VRh3Ge2 (space group Imma) was studied in r²SCAN, where its volume of the unit cell equals 333.8 Å³, its number of formula units Z equals 4 and its volume per atom equals 13.91 Å³. Ba3Zn2O5 (space group Ccce) was studied in r²SCAN, where its volume of the unit cell (80 atoms) equals 1394 Å³. Within r²SCAN, Tl2InTaS5 (space group Pnma, orthorhombic) is found to have a volume of the unit cell (Z = 4) of 924.5 Å³. Within r²SCAN, epsilon-indium(III) sulfide is found to have a volume of the unit cell (hexagonal axes, Z = 6) of 669.1 Å³. HfCu (space group P4/nmm, tetragonal) was studied in r²SCAN, where its volume of the unit cell (Z = 2) equals 66.72 Å³. Within HSE, ScTl2InCl6 (space group R3) is found to have a volume of the unit cell (hexagonal axes, Z = 3) of 988.2 Å³. ZrTaSiGe (space group Pmm2, orthorhombic) was studied in GGA-PBEsol, where its volume of the unit cell (Z = 2) equals 135.8 Å³ and its volume per atom equals 16.98 Å³. Within r²SCAN, RhPdSi2 (space group P21/m, monoclinic) is found to have a volume of the unit cell of 228.3 Å³ and a number of formula units Z of 4. TlCaSbTe3 (space group C2/m) was studied in rev-vdW-DF2, where its volume of the unit cell (24 atoms) equals 797.5 Å³ and its volume per atom equals 33.23 Å³. ordered K0.5Na0.5SbO2 (space group C2, monoclinic) was studied in r²SCAN, where its volume of the unit cell (16 atoms) equals 291.4 Å³ and its volume per atom equals 18.21 Å³. Within r²SCAN, ZrTi2C2 (space group R-3m) is found to have a volume of the unit cell (hexagonal axes) of 201.6 Å³, a number of atoms in the cell of 15 and a volume per atom of 13.44 Å³. strontium zirconium selenide (space group Pnma, orthorhombic) was studied in r²SCAN+rVV10, where its volume of the unit cell (Z = 4) equals 515.0 Å³. tetragonal strontium hafnate was studied in GGA-PBEsol, where its volume of the unit cell equals 268.8 Å³ and its number of atoms in the cell equals 20. Within r²SCAN, Y2(CO3)2(SO4) (space group Fdd2, orthorhombic) is found to have a volume of the unit cell of 1430 Å³, a number of formula units Z of 8 and a volume per atom of 11.92 Å³. PaV3O6 (space group R3, rhombohedral) was studied in r²SCAN+rVV10, where its volume of the unit cell (hexagonal axes, 30 atoms) equals 342.6 Å³. Within SG4, ordered Cd0.75Hg0.25Te (space group R3m, rhombohedral) is found to have a volume of the unit cell (hexagonal axes, 24 atoms) of 823.8 Å³. A15 niobium-germanium was studied in SG4, where its volume of the unit cell equals 133.0 Å³ and its number of atoms in the cell equals 8. ordered Hg0.5Cd0.5P2 (space group P21/c, monoclinic) was studied in r²SCAN+rVV10, where its volume of the unit cell equals 552.2 Å³ and its number of atoms in the cell equals 24. Sc4CoAg3 (space group P4/mmm, tetragonal) was studied in r²SCAN, where its volume of the unit cell equals 150.8 Å³, its number of formula units Z equals 1 and its volume per atom equals 18.85 Å³. MgZr (space group P-3m1) was studied in r²SCAN, where its volume of the unit cell (6 atoms) equals 139.2 Å³ and its volume per atom equals 23.20 Å³. Within r²SCAN, CdAl2Te4 (space group P-42m) is found to have a volume of the unit cell of 230.4 Å³ and a number of formula units Z of 1. lanthanum titanium trioxide (space group I4/mcm, tetragonal) was studied in GGA-PBE, where its volume of the unit cell equals 247.8 Å³ and its number of formula units Z equals 4. Within r²SCAN, CrVO4 (space group Cmmm) is found to have a volume of the unit cell of 115.8 Å³, a number of atoms in the cell of 12 and a volume per atom of 9.652 Å³. Within LDA, PbCdS2 (space group P3m1, trigonal) is found to have a volume of the unit cell of 114.3 Å³ and a number of atoms in the cell of 4.